Calculated properties

Calculations on K2Mg(CO3)2 (potassium magnesium carbonate) (R-3m) with r²SCAN+rVV10 yield a cell volume V (hexagonal axes) of 385.4 Å³ and a number of atoms in the cell of 33. Calculations on SnTe2 (P-3m1) with rev-vdW-DF2 yield a volume of the unit cell of 97.95 Å³ and a number of atoms in the cell of 3. With revPBE, we obtain for zinc-blende GaAs (F-43m) a volume of the conventional unit cell (Z = 4) of 195.8 Å³. With r²SCAN, we obtain for MgFeF6 (R-3) (remark: doubtful: two programs disagree under PBEsol) a volume of the conventional unit cell (hexagonal axes, 24 atoms) of 289.6 Å³. With r²SCAN, we obtain for Ru3Ir (Pm-3m) a unit cell volume of 54.80 Å³ and a number of formula units Z of 1. With PBEsol, we obtain for SnPb3Ge4 (P-43m) a unit-cell volume of 245.1 Å³, a number of atoms in the cell of 8 and a volume per atom of 30.64 Å³. With CHGNet 0.3.0 (machine-learned potential), we obtain for RhAl (rhodium aluminide) (P213) a conventional cell volume (8 atoms) of 111.6 Å³. With LDA, we obtain for Ir2P (diiridium phosphide) (Fm-3m) a unit-cell volume (12 atoms) of 167.0 Å³ and a volume per atom of 13.92 Å³. With PBEsol, we obtain for Mg2GeSiO6 (Cc) a unit cell volume of 421.8 Å³ and a number of atoms in the cell of 40. With r²SCAN, we obtain for CsBiRe2O9 (P-1) a volume of the unit cell of 495.3 Å³, a number of atoms in the cell of 26 and a volume per atom of 19.05 Å³. Calculations on K2Ge2CS (P3m1) with PET-OMat-S (machine-learned potential) yield a unit cell volume (Z = 1) of 128.2 Å³. With r²SCAN, we obtain for Zr3Pt3Sb4 (I-43d) a conventional cell volume (Z = 4) of 843.2 Å³ and a volume per atom of 21.08 Å³. With MACE-MPA-0 (machine-learned potential), we obtain for BaCaTiNbO6 (P4mm) a unit cell volume (10 atoms) of 131.9 Å³. Calculations on PtTe (R-3m) with revPBE+D3 yield a unit cell volume (hexagonal axes) of 260.3 Å³ and a number of atoms in the cell of 12. With r²SCAN0, we obtain for Sr12Al14O33 (I-4) a unit cell volume (Z = 2) of 1842 Å³. With PET-OMat-S (machine-learned potential), we obtain for La2FeGaC (P4/mmm) a conventional cell volume of 106.6 Å³ and a number of formula units Z of 1. Calculations on C4H7N9 (P21/c) with r²SCAN+rVV10 yield a unit-cell volume of 739.2 Å³, a number of atoms in the cell of 80 and a volume per atom of 9.240 Å³. Calculations on Li4PCl (R-3m) with PET-OMat-S (machine-learned potential) yield a unit-cell volume (hexagonal axes) of 330.7 Å³, a number of formula units Z of 3 and a volume per atom of 18.37 Å³. With r²SCAN, we obtain for Ba3Zn2P4 (C2/m) a unit cell volume (18 atoms) of 466.7 Å³. Calculations on Nb2SnGeO8 (Cmm2) with PBEsol yield a cell volume V of 288.0 Å³ and a number of atoms in the cell of 24. With r²SCAN+rVV10, we obtain for Al(OH)F2 (I41/amd) a conventional cell volume (Z = 8) of 466.4 Å³. With r²SCAN, we obtain for Nb6SnTe (Pm-3) a unit cell volume of 147.5 Å³ and a number of formula units Z of 1. Calculations on V2CN (Amm2) with HSE06 yield a unit cell volume of 222.3 Å³ and a number of formula units Z of 6. With B1WC, we obtain for RbK2LaBr6 (R3) a cell volume V (hexagonal axes, 30 atoms) of 1235 Å³. With r²SCAN, we obtain for CdZn5SSe5 (P3m1) a conventional cell volume of 278.3 Å³, a number of atoms in the cell of 12 and a volume per atom of 23.19 Å³. Calculations on Nb3S4 (P-3m1) with r²SCAN+rVV10 yield a cell volume (Z = 1) of 119.8 Å³ and a volume per atom of 17.11 Å³. Calculations on MgGeO3 (magnesium metagermanate) (R32) with rigid-ion Morse (force field) yield a unit-cell volume (hexagonal axes, 30 atoms) of 293.8 Å³. Calculations on VNbCN (R3m) with PET-OMAD-S (machine-learned potential) yield a unit-cell volume (hexagonal axes, 12 atoms) of 117.1 Å³ and a volume per atom of 9.762 Å³. Calculations on SnO2 (tin dioxide) (Pbca) with optPBE-vdW yield a cell volume of 275.9 Å³ and a number of atoms in the cell of 24. Calculations on CsBiF6 (cesium hexafluorobismuthate) (R-3) with r²SCAN yield a conventional cell volume (hexagonal axes, Z = 3) of 449.3 Å³. Calculations on Zn2Hg2SeTe3 (Pmm2) with PBEsol yield a conventional cell volume of 236.6 Å³ and a number of formula units Z of 1. With r²SCAN, we obtain for Mg2HgTe3 (P3m1) a unit cell volume (6 atoms) of 205.7 Å³.